Computed values

formula	symmetry	theory	refractive index at long wavelengths	electronic permittivity	refractive index at 589 nm	birefringence at long wavelengths	birefringence at 589 nm	Abbe number
C₁₄H₁₅N₃O₄S	P1̄	r²SCAN+rVV10 shifted to the HSE06 gap	1.82	3.33	1.90	0.133	0.157	13